## RbCuZnTe2 (I-4m2, #119), H interstitial (H_i)
r²SCAN, against HSE06's band edges results
donor ionization energy: 0.91 eV
acceptor level above the VBM: 0.92 eV
deepest defect level measured from the nearest band edge: 0.91 eV

## HfZrAg (I4mm, #107)
r²SCAN results
cell volume per atom: 21 A^3/atom

## CoNi6Al (P4/mmm)
r²SCAN + spin-orbit coupling results
magnetic anisotropy energy density: 0.63 MJ/m³
E_MCA: 0.057 meV per magnetic atom
anisotropy field: 2.2 T
magnetic hardness parameter: 1.24
theoretical maximum energy product: 102 kJ/m³
magnetization due to electron spin: 0.72 T

## Bi2OS2 (C2/m, #12), (1 0 0) surface, outermost layer S, subsurface Bi, from the bulk band edges
HSE results
E_vac − E_CBM: 3.6 eV